Simulation summary

yttrium niobate (No. 22) by SevenNet-l3i5 (machine-learned potential) -> cell volume V (Z = 4) 366.2 Å³
InGaAs2 (No. 156) by revPBE0 -> cell volume V (4 atoms) 103.6 Å³